First-principles data

ordered Sc2Cd0.5Zn0.5O4 (space group F-43m), neutral vacant Sc site, 28-atom cell, from the pure elements | GGA-PBEsol | defect formation energy 13.26 eV
scandium niobium oxide (ScNbO4) (space group I41/a) | r²SCAN | ΔE_hull 30 meV atom⁻¹ | cohesive energy Ec 6.97 eV per atom | density ρ 5.11 g cm⁻³